First-principles data

Ga3Al2AsSb4 [Imm2] / DFT (PBEsol) (remark: without LO-TO splitting) / highest Γ-point phonon frequency: 339 1/cm
rhombohedral ILiMn2O6 [R3] / DFT (r2SCAN) (remark: without LO-TO splitting) / highest Γ-point phonon frequency: 678 1/cm
KYb(BH4)4 [C2/c] / DFT (r2SCAN) (remark: without LO-TO splitting) / highest Γ-point phonon frequency: 2589 1/cm
CoPt2Ge4 [C2/m] / DFT (PBEsol) (remark: without LO-TO splitting) / highest Γ-point phonon frequency: 264 1/cm
orthorhombic ordered Hg0.25Cd0.75O [Pmmm], +3% uniaxial strain along [010], other dimensions held / DFT (PBEsol) (remark: without LO-TO splitting) / highest Γ-point phonon frequency: 379 1/cm
hexagonal SSc [P6_3/mmc] / DFT (PBEsol) (remark: without LO-TO splitting) / highest Γ-point phonon frequency: 315 1/cm
LaRuSi2 [Cmcm] / DFT (r2SCAN) (remark: without LO-TO splitting) / highest Γ-point phonon frequency: 406 1/cm
Pb2CdI6 [P-31m], -2.25% biaxial strain in the (0001) plane, other dimensions held / HSE06+D3 (remark: without LO-TO splitting) / highest Γ-point phonon frequency: 125 1/cm
monoclinic C4H14F2CoN2O6 [P2_1/c] / DFT (PBEsol) (remark: without LO-TO splitting) / highest Γ-point phonon frequency: 3475 1/cm
rock-salt SnSe [Fm-3m], -4.5% uniaxial strain along [111], other dimensions held / DFT (r2SCAN) (remark: without LO-TO splitting) / highest Γ-point phonon frequency: 49 1/cm
monoclinic AgAu2Cu2 [C2/c], +1.5% biaxial strain in the (001) plane / DFT (PBEsol) (remark: without LO-TO splitting) / highest Γ-point phonon frequency: 214 1/cm
VRhSb [F-43m], at 2.5 GPa / DFT (PBEsol) (remark: without LO-TO splitting) / highest Γ-point phonon frequency: 233 1/cm
HgZnTe2 [Pmn21] / r2SCAN+rVV10 (remark: without LO-TO splitting) / highest Γ-point phonon frequency: 182 1/cm
ZrFe4Au [F-43m], -0.5% biaxial strain in the (001) plane / DFT (PBEsol) (remark: without LO-TO splitting) / highest Γ-point phonon frequency: 322 1/cm
In4GaN2Sb3 [R3m] / DFT (r2SCAN) (remark: without LO-TO splitting) / highest Γ-point phonon frequency: 564 1/cm
monoclinic Al2CoF9 [C2/m] / r2SCAN+U (remark: has imaginary modes; without LO-TO splitting) / highest Γ-point phonon frequency: 746 1/cm
NiAuCu2 [R3m] / PET-OMat-S (machine-learned potential) (remark: without LO-TO splitting) / highest Γ-point phonon frequency: 258 1/cm
orthorhombic Na2P2Si [Ibam] / MACE-MPA-0 (machine-learned potential) (remark: without LO-TO splitting) / highest Γ-point phonon frequency: 443 1/cm
orthorhombic Ge2O7S [Pmn2_1] / r2SCAN+rVV10 (remark: without LO-TO splitting) / highest Γ-point phonon frequency: 1408 1/cm
trigonal BeCd2Hg3Te6 [P3m1] / DFT (PBEsol) (remark: without LO-TO splitting) / highest Γ-point phonon frequency: 456 1/cm
cubic Al8La7O24Y [Pm-3m] / DFT (r2SCAN) (remark: has imaginary modes; without LO-TO splitting) / highest Γ-point phonon frequency: 801 1/cm
monoclinic ClErMoO4 [C2/m] / DFT (r2SCAN) (remark: without LO-TO splitting) / highest Γ-point phonon frequency: 972 1/cm
Pt6Mn5Fe [C2/m] / MACE-MPA-0 (machine-learned potential) (remark: without LO-TO splitting) / highest Γ-point phonon frequency: 218 1/cm
glauberite (CaNa2O8S2) / DFT (r2SCAN) (remark: without LO-TO splitting) / highest Γ-point phonon frequency: 1165 1/cm